formula; space group; method; V/N [Å³/atom]
Pd3In; R-3m; optPBE-vdW; 16.6
BaAsSi; P-6m2; PET-OMat-S (machine-learned potential); 28.1
SrCuTeO6; P-31m; DFT (r2SCAN); 14.1
PdB; P-3m1; MS0; 10.8